With r2SCAN+rVV10, we obtain for Y4AlTeSe2 in P2/m, #10 a bulk modulus K of 68 GPa.